We ran r2SCAN on Zr5CSb3 in P6_3/mcm, No. 193 and found that its shear modulus is 67.2 GPa, its Young's modulus is 171 GPa, its Poisson ratio is 0.27, its density is 7.70 g/cm³, its hydrostatic bulk modulus is 123 GPa and its universal anisotropy index is 0.09.
As measured, UO2(OH)2 (Cmce) has a density of 6.73 g/cm³ (α). We ran r2SCAN+rVV10 on alpha-uranyl hydroxide and found that its shear modulus is 29.5 GPa, its Young's modulus is 77.0 GPa, its Poisson ratio is 0.31, its density is 6.87 g/cm³, its hydrostatic bulk modulus is 64.9 GPa and its universal anisotropy index is 3.8.
We ran r2SCAN on Cu5CaP2 in Immm, No. 71 and found that its shear modulus is 50.7 GPa, its Young's modulus is 132 GPa, its Poisson ratio is 0.31, its density is 6.11 g/cm³, its hydrostatic bulk modulus is 113 GPa and its universal anisotropy index is 0.80.
We ran r2SCAN on Hf7SrO15 in P-1, No. 2 and found that its shear modulus is 77.8 GPa, its Young's modulus is 202 GPa, its Poisson ratio is 0.30, its density is 9.47 g/cm³, its hydrostatic bulk modulus is 159 GPa and its universal anisotropy index is 1.1.